formula; space group; method; remark; formation energy [eV per atom]
Co3Pd5; P4/mmm; DFT (r2SCAN); -; 0.0
LaPt4Zn2; I4/mmm; AM05; doubtful: it includes the strain energy of another functional's geometry; -0.6
Al2Ga2S5Se; C2; DFT (r2SCAN); -; -0.9
B2Ru2Zn; P4/mbm; DFT (PBEsol); -; -0.2